First-principles data

1. KF (space group Fm-3m): r2SCAN+rVV10 unit cell volume (8 atoms) 147.2 Å³
2. La₃Ag₄Al₄ intermetallic (space group Immm): DFT (r2SCAN) volume of the conventional unit cell 519.9 Å³, number of formula units Z 2
3. InAl₂N₃ (indium aluminum nitride) (space group Cm): MACE-MPA-0 (machine-learned potential) cell volume V 293.0 Å³, number of atoms in the cell 24
4. Zn₇S₄Se₃ (space group R3m): optB88-vdW cell volume (hexagonal axes) 921.6 Å³, number of formula units Z 3
5. SrPbCuO₂F₂ (space group Cmcm): DFT (r2SCAN) volume of the conventional unit cell 412.6 Å³, number of atoms in the cell 28, volume per atom 14.73 Å³
6. Sn₃As₂SeS₅ (space group P1): PET-OMat-S (machine-learned potential) unit-cell volume (Z = 1) 292.0 Å³, volume per atom 26.55 Å³
7. Nd2Cu2Cd (space group Cmmm): DFT (r2SCAN) unit cell volume 229.1 Å³, number of formula units Z 2
8. CuPt-ordered AlGaAs₂: MACE-MPA-0 (machine-learned potential) cell volume V (hexagonal axes) 282.3 Å³, number of formula units Z 3, volume per atom 23.52 Å³
9. ZrAs₂Se₅ (space group P1̄): r2SCAN+rVV10 unit-cell volume (64 atoms) 1676 Å³
10. In2GeSTe2 (space group P3m1): DFT-PBEsol volume of the unit cell 153.4 Å³, number of formula units Z 1
11. Nb₆AlGa intermetallic (space group Pm3̄): PET-MAD-S 1.6 (machine-learned potential) unit-cell volume 139.5 Å³, number of formula units Z 1
12. cadmium chloride (space group R3̄m): PBE+D3(BJ) volume of the unit cell (hexagonal axes, Z = 3) 226.4 Å³, volume per atom 25.15 Å³
13. AgHg₂GaS₄ (silver mercury gallium sulfide) (space group I4̄): DFT (r2SCAN) cell volume 379.2 Å³, number of formula units Z 2, volume per atom 23.70 Å³
14. LaRhCuAl₂ intermetallic (space group P4/nmm): DFT (r2SCAN) cell volume (10 atoms) 186.8 Å³, volume per atom 18.68 Å³
15. MgCd₂ZnO₄ (magnesium cadmium zinc oxide) (space group P3m1): MACE-MPA-0 (machine-learned potential) unit-cell volume 116.6 Å³, number of atoms in the cell 8, volume per atom 14.58 Å³
16. BaGeS₂ (space group Pm): PBEsol+D3 cell volume 99.59 Å³, number of formula units Z 1
17. NiPd₂O₃ (nickel palladium oxide) (space group P4/mmm): r2SCAN+U unit cell volume (Z = 1) 73.44 Å³
18. Y₂Ni₆Ge₃ (yttrium nickel germanide) (space group P6̄2m): DFT (r2SCAN) unit-cell volume (11 atoms) 166.1 Å³, volume per atom 15.10 Å³
19. KLa₂CuSe₄ (potassium lanthanum copper selenide) (space group Cmcm): r2SCAN+rVV10 cell volume (Z = 4) 907.5 Å³, volume per atom 28.36 Å³
20. GeSb4Se4 (space group P-3m1): r2SCAN+rVV10 conventional cell volume (Z = 1) 245.2 Å³, volume per atom 27.25 Å³
21. zinc-blende CuCl (space group F-43m): PET-MAD-S 1.6 (machine-learned potential) conventional cell volume 153.0 Å³, number of atoms in the cell 8, volume per atom 19.13 Å³
22. Bi3GaO6 (space group R3): r2SCAN+rVV10 volume of the conventional unit cell (hexagonal axes) 428.7 Å³, number of formula units Z 3
23. Ba3GaN3 (space group P63/m): DFT (r2SCAN) unit cell volume (14 atoms) 320.5 Å³, volume per atom 22.89 Å³
24. Cu₃IrGa₈ intermetallic (space group Pm3̄m): DFT-PBEsol unit cell volume (Z = 1) 192.6 Å³
25. CaGaP2O8 (space group C2/m): DFT-PBEsol conventional cell volume (Z = 2) 287.2 Å³, volume per atom 11.97 Å³
26. TiPSe (space group Immm): MS0 cell volume (12 atoms) 198.8 Å³
27. cubic antiperovskite La₃AlN: DFT (r2SCAN) unit-cell volume (5 atoms) 132.7 Å³
28. Mg₄SnN₄ (magnesium tin nitride) (space group P4̄3m): PET-MAD-S 1.6 (machine-learned potential) unit cell volume 117.0 Å³, number of formula units Z 1, volume per atom 12.99 Å³
29. K₂ZnSnTe₄ (potassium zinc tin telluride) (space group I4̄2m): r2SCAN+rVV10 unit cell volume (16 atoms) 521.0 Å³
30. Nb₂ZrC (niobium zirconium carbide) (space group P6₃/mmc): PET-OMat-S (machine-learned potential) conventional cell volume (8 atoms) 132.5 Å³
31. LiCaCoH₆ (lithium calcium cobalt hydride) (space group F4̄3m): hybrid DFT (HSE06) cell volume V (Z = 4) 307.6 Å³, volume per atom 8.544 Å³
32. CeAmZr2O7 (space group Imma): r2SCAN+U volume of the unit cell (Z = 4) 613.8 Å³